First-principles data

compound & symmetry & system & theory & remark & result \\
\hline
Co55Fe25B10Ti10 metallic glass & - & - & DFT (r2SCAN) & a learned potential made the glass; this method failed its lab check & lattice component of the thermal conductivity at 300 K 0.95 W/m·K \\
tetragonal FePtAl2 & P4/mmm & - & DFT (r2SCAN) & - & imaginary part of the interband dielectric function at 3 eV 13; imaginary part of the interband dielectric function at 5 eV 7.3 \\
tetragonal Rb2SnBr5Cl & I4mm & - & r2SCAN+rVV10 & - & centroid of the occupied Br 4p PDOS (E_VBM = 0) -1.37 eV; Cl 3p orbital occupancy per atom 5.5; centroid of the occupied Cl 3p PDOS (E_VBM = 0) -1.87 eV \\
Ti8Cr & I4/mmm & - & DFT-PBEsol & - & mass per unit volume 5.037 g/cm³; mean nearest-neighbour (NN) spacing 2.654 Å; cell parameter a 9.647 Å; c-axis lattice parameter 3.081 Å; mean radius of the first coordination shell around the titanium site 2.868 Å \\
triclinic C21H14IN & P-1 & - & r2SCAN+rVV10 & - & V/N 10.7 Å^3/atom \\
orthorhombic Ca2Al4SnGe & Cmmm & - & WC & - & N(E) within ~0.4 eV of E_F 0.433 states/eV per atom \\
trigonal CsGeO6I & P312 & with the lattice vectors of RbGeO6I & DFT-PBEsol & - & frequency of the lowest Γ-point optical mode (negative values denote imaginary frequencies) 74.04 cm^-1; orientationally averaged electronic relative permittivity ε_r,∞ 3.283; zero-frequency electronic refractive index (directional average) 1.812; optical birefringence (extraordinary minus ordinary) -0.196 \\
orthorhombic Ba4(CN2)N2 & Pnma & - & DFT (r2SCAN) & - & energy above hull (E_hull) 0.0 meV atom⁻¹; cohesive energy E_c 4.65 eV atom⁻¹; mass per unit volume 5.18 g/cm³ \\
tetragonal LaMgAl3 & I-4m2 & - & DFT (r2SCAN) & - & calculated band-gap energy 0.00 eV \\
AuCu3-type UIn3 & - & gallium replacing indium, on 1 of 24 sublattice sites & rVV10 & doubtful: it includes the strain energy of another functional's geometry & substitutional energy -0.09 eV \\
TiW (100) [bcc (100)] on a CdCl2 (0001) substrate, fit 2 & - & - & r2SCAN+rVV10 & - & minimum atom–atom distance between film and substrate 2.37 Å; interfacial dipole -1.23 eV \\
orthorhombic TlNbV2O8 & Pnma & - & hybrid DFT (HSE06) & - & calculated E_g^dir 3.70 eV; calculated band gap with SOC 3.65 eV; calculated lowest direct bandgap including spin-orbit interaction 3.69 eV \\